Calculated properties

formula, space group, functional, spin-orbit-induced spin splitting in the valence band [meV], valence-band spin-splitting coefficient α [eV Å], conduction-band spin splitting [meV], spin-splitting coefficient α_CB [eV Å]
C12H10N4O3, P-1, r²SCAN + spin-orbit coupling, 0.00, 0.00, 0.00, 0.00